{"compound": "Pm-3m NdCd(100) on Fm-3m SnF3(100)", "method": "r²SCAN+rVV10", "remark": "this method failed a lab check: work of separation", "W_sep [J/m²]": 3.92}
{"compound": "monoclinic La₆Bi₃SbTe₂", "space_group": "C2/m, no. 12", "method": "r²SCAN+rVV10", "occupied Te 5s band centre relative to EF [eV]": -12.08, "electron occupation of the 5p subshell per tellurium atom": 4.4, "occupied Te 5p band centre relative to EF [eV]": -3.86}
{"compound": "triclinic Ba₂B₁₀O₁₇", "space_group": "P1̄, no. 2", "system": "holes", "method": "HSE06 + spin-orbit coupling", "remark": "The holes are so heavy that they may hop rather than move in bands, which the calculation assumes", "Seebeck coefficient (1e+18 cm⁻³ doping, 600 K) [uV/K]": 755, "Seebeck coefficient (1e+19 cm⁻³ doping, 600 K) [uV/K]": 557, "Seebeck coefficient (1e+20 cm⁻³ doping, 600 K) [uV/K]": 359, "Seebeck coefficient (1e+21 cm⁻³ doping, 600 K) [uV/K]": 162}
{"compound": "orthorhombic Y₂Pd₂Ga", "space_group": "Immm, no. 71", "method": "r2SCAN", "CIELAB lightness L*": 79, "colour parameter a*": 1, "yellowness (b*)": 18, "chroma (C*ab)": 18}
{"compound": "rhombohedral SrLaAsSe", "space_group": "R3m, no. 160", "system": "selenium vacancy defect, in the growth that favours it most", "method": "r²SCAN+rVV10 with HSE06 band edges", "remark": "further charges may be stable", "formation energy for EF in the middle of the band gap [eV]": -0.31}
{"compound": "trigonal LaTaN₂O", "space_group": "P3₂21, no. 154", "method": "PBEsol", "νH": 0.285, "polycrystalline longitudinal sound velocity [km s⁻¹]": 6.289, "polycrystalline transverse sound velocity [km s⁻¹]": 3.451, "Debye temperature from elastic constants [K]": 486.0}
{"compound": "InSn", "space_group": "I41md", "method": "r2SCAN", "middle principal plasma frequency normalised by the highest": 1, "solar absorption efficiency of a flat surface [%]": 14, "visible light transmission (VLT) at 10 nm film thickness [%]": 11, "plasmonic figure of merit −ε′/ε″ at 633 nm": 1.57, "reflectivity at 633 nm [%]": 85, "reflectance contrast between polarisations at 633 nm [points]": 0}
{"compound": "P6/mmm LaCu₂(101̄1) on Fm3̄m chromium nitride (100)", "method": "r²SCAN+rVV10 with HSE06 band edges", "remark": "this method failed a lab check: a barrier's change between two metals on one substrate", "Schottky barrier to the conduction band [eV]": 0.51, "Schottky barrier to the valence band [eV]": 1.11}
{"compound": "trigonal Hg₂ZnSb₂", "space_group": "P3m1, no. 156", "system": "+1% biaxial strain in the (0001) plane, other dimensions held", "method": "PET-OMAD-S (machine-learned potential)", "energy difference ΔE with respect to the unstrained lattice [meV/atom]": 1.602, "average in-plane stress (tensile positive) [GPa]": 1.004}
{"compound": "LaPd5", "space_group": "P6/mmm", "method": "r²SCAN with the coupling to phonons", "Sommerfeld coefficient γ (r2SCAN, SOC-corrected where applicable) [mJ/(mol K²)]": 28.18}
{"compound": "cubic ScAgSn", "space_group": "F4̄3m, no. 216", "method": "r2SCAN", "enthalpy of formation [eV atom⁻¹]": -0.48}
{"compound": "Pm-3m HfRu(110) on Pm-3m CsHgF3(110)", "method": "r²SCAN+rVV10", "shortest interfacial contact distance [Å]": 2.01, "dipole-induced potential shift at the interface [eV]": -0.69}
{"compound": "Li3BiO4", "space_group": "P42/mnm", "method": "r2SCAN", "enthalpy of formation [eV atom⁻¹]": -1.68}
{"compound": "triclinic SrCo₂(AsO₄)₂", "space_group": "P1̄, no. 2", "method": "PBEsol+DMFT at 600 K with no U on the anions, paramagnetic, at long wavelengths", "long-wavelength refractive index from DMFT": 1.90}
{"compound": "Mo3Ru5", "space_group": "P-6m2", "system": "(11-20) surface, 5.5 Å film", "method": "HISS", "remark": "doubtful: it includes the strain energy of another functional's geometry", "γ_surf [J/m²]": 3.11}
{"compound": "Pnnm ruthenium diantimonide (101) with an Im3̄m vanadium(100) overlayer", "method": "r²SCAN+rVV10", "remark": "this method failed a lab check: work of separation", "W_sep [J/m²]": 3.74}
{"compound": "monoclinic Mg₂Si₅N₈", "space_group": "Cc, no. 9", "system": "temperature: 300, grain: 1", "method": "Boltzmann equation in r²SCAN", "orientation-averaged phonon thermal conductivity at 300 K from r²SCAN Boltzmann transport calculations [W/m-K]": 8.99, "lattice thermal conductivity along the least conductive direction at 300 K (BTE, r2SCAN) [W/m-K]": 6.60, "κL,max/κL,min at 300 K (r2SCAN, BTE)": 1.76, "mean phonon Γ/ω at 300 K (r2SCAN BTE) [%]": 1.46, "relative coherence contribution to the lattice thermal conductivity at 300 K (BTE, r2SCAN) [%]": 8.78, "r2SCAN-BTE mean phonon thermal conductivity κph at 300 K with 1 nm grains [W/m-K]": 1.60}
{"compound": "monoclinic FePdNi₄ (110) surface", "space_group": "C2/m, no. 12", "system": "9.6 Å film", "method": "PBEsol", "γ_surf [J/m²]": 2.58}
{"compound": "Ca5YIn6", "space_group": "Immm", "method": "r2SCAN", "remark": "metallic, and in good metals electrons carry most of the heat", "Pugh ratio (K/G)": 1.78, "longitudinal sound velocity [km s⁻¹]": 3.87, "transverse sound velocity [km s⁻¹]": 2.19, "average sound speed v_avg [km s⁻¹]": 2.44, "θ_Debye [K]": 239, "glass limit of κ_lat [W/m-K]": 0.50}
{"compound": "wurtzite aluminium nitride", "system": "complex formed by aluminum-site scandium and aluminum-site magnesium", "method": "HSE06", "(0/-) CTL above the VBM [eV]": 0.70, "(0/-) CTL below the CBM [eV]": 4.90}
{"compound": "monoclinic ordered AgAlTe₁.₅Se₀.₅", "space_group": "C2, no. 5", "system": "aluminum-site silicon, in the growth that favours it most", "method": "r²SCAN+rVV10 with HSE06 band edges", "remark": "further charges may be stable", "defect formation energy at the valence band maximum (q = +1) [eV]": -0.22, "defect formation energy at the valence band maximum (q = 0) [eV]": 1.32, "defect formation energy at the valence band maximum (q = -1) [eV]": 2.78, "defect formation energy at the valence band maximum (q = -2) [eV]": 5.35}
{"compound": "ullmannite-type IrSbSe", "space_group": "P2₁3, no. 198", "system": "at 600 K", "method": "r2SCAN", "frequency at which the normalised accumulated lattice thermal conductivity reaches 50% [cm^-1]": 59, "frequency at which the normalised accumulated lattice thermal conductivity reaches 90% [cm^-1]": 115}
{"compound": "orthorhombic ordered Ba₀.₅Ca₀.₅Ga₂O₄", "space_group": "Imm2, no. 44", "system": "antisite calcium on the barium sublattice, in the growth that favours it most", "method": "r²SCAN with HSE06 band edges", "formation energy for EF in the middle of the band gap [eV]": 0.77}
{"compound": "coulsellite (Na₃CaMg₃AlF₁₄)", "method": "r2SCAN", "Na RMS displacement per axis at 0 K [Å]": 0.075, "Ca RMS displacement per axis at 0 K [Å]": 0.050, "Mg RMS displacement per axis at 0 K [Å]": 0.049, "Al RMS displacement per axis at 0 K [Å]": 0.044, "F RMS displacement per axis at 0 K [Å]": 0.062}
{"compound": "monoclinic Rb₄ZnCdPbSn", "space_group": "Cm, no. 8", "method": "evGW0@r²SCAN", "calculated Eg [eV]": 0.85}
{"compound": "orthorhombic lanthanum aluminium oxide", "space_group": "Cmcm, no. 63", "system": "aluminum-site magnesium, site 4c at 0 0.41 0.25", "method": "r²SCAN with HSE06 band edges", "remark": "further charges may be stable", "full width at half maximum of the emission band at 300 K for electron capture at charge 0 [eV]": 0.66}
{"compound": "tetragonal indium orthovanadate", "space_group": "I4₁/amd, no. 141", "system": "holes", "method": "r²SCAN + spin-orbit coupling", "maximum PF/τ at 300 K [×10¹⁰ W/(m K² s)]": 8.8, "maximum PF/τ at 600 K [×10¹⁰ W/(m K² s)]": 22, "maximum PF/τ at 900 K [×10¹⁰ W/(m K² s)]": 33}
{"compound": "rhombohedral platinum sesquisulfide (0001) surface", "space_group": "R3̄m, no. 166", "method": "r²SCAN+rVV10", "electron work function [eV]": 5.58}
{"compound": "cubic MgRh₂Si (110) surface", "space_group": "Fm3̄m, no. 225", "system": "8.4 Å film", "method": "r2SCAN", "DOS within ~0.2 eV of EF [states/eV per atom]": 0.438}
{"compound": "hexagonal Ag₃ZnGa₃", "space_group": "P6₃/m, no. 176", "method": "r2SCAN", "nearest-neighbour bond length d(Ag–Ga) [Å]": 2.77, "nearest-neighbour bond length d(Ag–Zn) [Å]": 2.79}
{"compound": "orthorhombic Ca₃BCNCl₂", "space_group": "Pnma, no. 62", "system": "at 600 K", "method": "r2SCAN", "v_median of heat carriers along the axis of smallest κ [km s⁻¹]": 2.3, "median lifetime of heat-carrying phonons along the direction of lowest thermal conductivity [ps]": 2.3}
{"compound": "triclinic LiNp₄O₁₂", "space_group": "P1̄, no. 2", "method": "r²SCAN+U", "net magnetization [μB/atom]": 0.06}